CdZnSe2 (P-4m2) by PET-OMAD-S (machine-learned potential) → G_VRH 21.21 GPa, Hill Young's modulus EH 56.49 GPa, second-order elastic constant C11 89.52 GPa, second-order elastic constant C12 29.16 GPa, second-order elastic constant C13 47.97 GPa, second-order elastic constant C33 75.09 GPa